Task: estimate the r2SCAN result for Na3Mn2S4 (space group C2/c).
Answer: D_calc 2.68 g/cc, energy relative to competing phases 21 meV atom⁻¹, energy of cohesion 3.58 eV atom⁻¹ and electronic density of states at the Fermi level N(E_F) 0.12 per eV per atom